{"formula": "ordered In0.4Al0.6P0.4As0.6", "sg": "R3m, No. 160", "xc": "RPBE", "volume of the conventional unit cell (hexagonal axes) [Å³]": 765.9, "number of atoms in the cell": 30}
{"formula": "ZrRb2I4Br2", "sg": "I4/mmm, No. 139", "xc": "r²SCAN+rVV10", "volume of the conventional unit cell [Å³]": 704.5, "number of formula units Z": 2}
{"formula": "In5P3AsSb", "sg": "R3m, No. 160", "xc": "GGA-PBE", "volume of the conventional unit cell (hexagonal axes) [Å³]": 869.1, "number of formula units Z": 3}
{"formula": "RbFeSe2", "sg": "C2/c", "xc": "r²SCAN+rVV10", "unit cell volume [Å³]": 464.0, "number of atoms in the cell": 16}
{"formula": "GaIn4As5", "sg": "Imm2, No. 44", "xc": "SevenNet-0 (machine-learned potential)", "volume of the conventional unit cell [Å³]": 568.5, "number of formula units Z": 2, "volume per atom [Å³]": 28.42}
{"formula": "GaAgTe2", "sg": "I-42d, No. 122", "xc": "r²SCAN", "conventional cell volume [Å³]": 491.2, "number of atoms in the cell": 16}
{"formula": "ZnCa2O3", "sg": "P-3m1, No. 164", "xc": "GGA-PBEsol", "cell volume (6 atoms) [Å³]": 72.53, "volume per atom [Å³]": 12.09}
{"formula": "LiNO3", "sg": "R32", "xc": "LDA", "unit-cell volume (hexagonal axes, Z = 3) [Å³]": 140.9, "volume per atom [Å³]": 9.394}
{"formula": "GeSnTe2", "sg": "P4/mmm, No. 123", "xc": "PET-OMat-S (machine-learned potential)", "cell volume V [Å³]": 120.2, "number of formula units Z": 1}
{"formula": "InAgPdPt", "sg": "Cmm2, No. 35", "xc": "HSE06", "unit cell volume [Å³]": 134.8, "number of atoms in the cell": 8, "volume per atom [Å³]": 16.85}
{"formula": "ordered Rb2Se0.5Te0.5", "sg": "R-3m, No. 166", "xc": "r²SCAN", "volume of the unit cell (hexagonal axes) [Å³]": 859.9, "number of atoms in the cell": 18, "volume per atom [Å³]": 47.77}
{"formula": "Cd4PtCu", "sg": "P4/mmm, No. 123", "xc": "LDA", "cell volume [Å³]": 118.7, "number of formula units Z": 1, "volume per atom [Å³]": 19.78}
{"formula": "SnTa3", "sg": "Pm-3m, No. 221", "xc": "PET-OMat-S (machine-learned potential)", "conventional cell volume [Å³]": 75.56, "number of atoms in the cell": 4}
{"formula": "PbCu2CaSe4", "sg": "I-4, No. 82", "xc": "GGA-PBEsol", "cell volume [Å³]": 419.7, "number of atoms in the cell": 16}
{"formula": "Zn2Co3V", "sg": "P4/mmm, No. 123", "xc": "HSEsol", "unit cell volume [Å³]": 66.53, "number of formula units Z": 1}
{"formula": "CsCl-type LiMg", "xc": "PET-OMat-S (machine-learned potential)", "volume of the conventional unit cell [Å³]": 40.10, "number of atoms in the cell": 2}